DFT results

We ran DD-r2SCANH on a neutral silicon-site vacancy (VSi) (site 1 of 5) in monoclinic GeSi5 (space group Cc) (supercell of 72 atoms) (remark: doubtful: a label or description may not fit the structure that was computed) and found that its net spin moment of the cell is 2 μB and its largest spin moment on one atom is 0.199 μB.

When IrBiP (space group P21/c) is calculated with r²SCAN, the highest phonon frequency is 454 cm-1, the mean phonon frequency is 200 cm-1, the Debye temperature of the mean phonon frequency is 383 K, the widest phonon gap is 93 cm-1, the zero point energy is 37.2 meV/atom and the isochoric specific heat at 298 K is 0.157 J/(g K).